{"compound": "K2TlPBr6", "space_group": "R-3", "method": "MACE-MPA-0 (machine-learned potential)", "E_form [eV atom⁻¹]": -1.1}